Simulation summary

We ran DFT-r2SCAN on the (001) face of β-cryolite (AlNa<sub>3</sub>F<sub>6</sub>) (space group No. 71) (outermost layer NaF, subsurface NaAlF<sub>4</sub>) and found that its theoretical E<sub>g</sub>(surface) is 6.71 eV. We ran r2SCAN+rVV10 on the triclinic C<sub>12</sub>H<sub>12</sub>BIN<sub>8</sub>Pb(011) surface (space group No. 2) (outermost layer I (out of CNH<sub>3</sub>I), subsurface H, Pb, C (out of C<sub>2</sub>H), N, half a layer of H, CH (out of C<sub>2</sub>H), NH, C, C<sub>2</sub>N, CNH<sub>3</sub> (out of CNH<sub>3</sub>I) and CH) and found that its theoretical E<sub>g</sub>(surface) is 3.50 eV. When the monoclinic VHfF<sub>6</sub>(100) surface (space group No. 12) (outermost layer half a layer of F, subsurface 2 F and HfV) is calculated with r2SCAN+U, the theoretical E<sub>g</sub>(surface) is 2.52 eV. When the trigonal InSiS<sub>3</sub>(10-13) surface (space group No. 162) (outermost layer S, subsurface S, half a layer of Si, S, In, S and S) is calculated with r2SCAN+rVV10, the theoretical E<sub>g</sub>(surface) is 1.62 eV. We ran DFT-r2SCAN on the orthorhombic Zr<sub>2</sub>MgO<sub>5</sub>(001) surface (space group No. 63) (outermost layer half a layer of MgO, subsurface O) and found that its theoretical E<sub>g</sub>(surface) is 4.35 eV. We ran r2SCAN+rVV10 on the orthorhombic MgSrBaSbP(100) surface (space group No. 36) (outermost layer MgSrBaSbP, subsurface MgSrBaSbP) and found that its theoretical E<sub>g</sub>(surface) is 0.92 eV. When the (101) surface of La4N2Se3 (space group C2/c) (ending in N over LaSe) is calculated with r2SCAN+rVV10, the theoretical E<sub>g</sub>(surface) is 1.88 eV. When the rhombohedral SnBi<sub>2</sub>Te<sub>4</sub>(0001) surface (space group No. 166) (outermost layer Te, subsurface Bi) is calculated with r2SCAN+rVV10, the theoretical E<sub>g</sub>(surface) is 0.70 eV. When the (100) surface of ScNbCo2Bi2 (space group Pmn21) (ending in ScNbCo2Bi2 over ScNbCo2Bi2) is calculated with DFT-r2SCAN, the theoretical E<sub>g</sub>(surface) is 0.24 eV. We ran DFT-r2SCAN on the orthorhombic TlBF<sub>4</sub>(001) surface (space group No. 62) (outermost layer F, subsurface F and Tl) and found that its theoretical E<sub>g</sub>(surface) is 6.13 eV. We ran DFT-r2SCAN on the (11-1) surface of PdAu2F8 (space group P21/c) (ending in half a plane of F over F (out of AuF), Au (out of AuF), half a plane of F and F) and found that its theoretical E<sub>g</sub>(surface) is 0.69 eV. We ran r2SCAN+rVV10 on the orthorhombic TlI(111) surface (space group No. 63) (outermost layer Tl, subsurface I) and found that its theoretical E<sub>g</sub>(surface) is 2.40 eV.